DFT results

## V2Cu3Pd3 (C222)
HSE06 results
remark: not the ground state; doubtful: the cell and its end members may not have kept one structure
energy of mixing from VPd3 and VCu3 in the I4/mmm structure: -198.6 meV/atom